Calculated properties

formula & space group & method & result \\
\hline
LaZnGa$_{2}$ & Pnma & r2SCAN meta-GGA & energy above hull 39 meV/atom; cohesive energy 3.41 eV/atom; states at Fermi level 0.37 per eV per atom; unenhanced Sommerfeld coefficient 3.48 mJ/(mol K²); density 6.70 g/cm³ \\
Sr$_{2}$Pd$_{6}$AlAs & R$\bar{3}$m & r2SCAN meta-GGA & energy above hull 103 meV/atom; cohesive energy 4.16 eV/atom; states at Fermi level 0.11 per eV per atom; unenhanced Sommerfeld coefficient 2.6 mJ/(mol K²); density 7.20 g/cm³ \\
La$_{4}$AuSn$_{8}$ & Pmm2 & r2SCAN meta-GGA & energy above hull 24 meV/atom; cohesive energy 4.19 eV/atom; states at Fermi level 0.34 per eV per atom; unenhanced Sommerfeld coefficient 10.5 mJ/(mol K²); density 7.48 g/cm³; formation energy with spin-orbit coupling -0.715 eV/atom \\
La$_{3}$Pd$_{7}$Ge$_{2}$ & I4/mmm & r2SCAN meta-GGA & energy above hull 97 meV/atom; cohesive energy 4.82 eV/atom; states at Fermi level 0.54 per eV per atom; unenhanced Sommerfeld coefficient 15.2 mJ/(mol K²); density 8.95 g/cm³ \\